DFT results

compound; symmetry; method; site-projected magnetic moment of Am [Bohr magnetons]; site-projected magnetic moment of Mo [Bohr magnetons]; site-projected magnetic moment of Si [Bohr magnetons]
AmMo2Si2C; P4/mmm; r2SCAN; 5.99; -0.10; -0.03